Computed values

We ran r2SCAN meta-GGA on hexagonal Mg6AuGa2 [P-62m] and found that its interband ε2 (0.5 eV) is 114, its interband ε2 (0.75 eV) is 67, its interband ε2 (1 eV) is 44, its interband ε2 (1.25 eV) is 39, its interband ε2 (1.5 eV) is 45 and its interband ε2 (2 eV) is 25.